Computed values

| formula | symmetry | theory | bulk modulus [GPa] |
|---|---|---|---|
| FeTi2(PO4)3 | R-3c, #167 | r2SCAN+U | 145 |
| Mg2Pt2ZnIn | P-4m2, #115 | DFT-HSE06 | 86 |
| Sc3SbTe3 | P-3, #147 | r2SCAN+rVV10 | 47 |
| V2Se | P4/nmm, #129 | r2SCAN+rVV10 | 76 |